Crystal  Symmetry  Case  Method  Remark  S (600 K, doping 1e+18 cm⁻³) [μV/K]  S (600 K, doping 1e+19 cm⁻³) [μV/K]  S (600 K, doping 1e+20 cm⁻³) [μV/K]  S (600 K, doping 1e+21 cm⁻³) [μV/K]
orthorhombic BaAsF  Cmcm  holes  r2SCAN+SOC  The undoped crystal's own electrons and holes change the coefficient by 10 μV/K or more up to 10²⁰ per cm³ at 300 K, up to 10²¹ at 600 K and up to 10²¹ at 900 K, and the second set's often at heavier doping and lower temperature too. Those values, of which some even have their sign reversed, hang on the overlap, and on giving electrons and holes the same relaxation time. r2SCAN can close a real gap. HSE06 gives these bands no gap  0  0  0  -1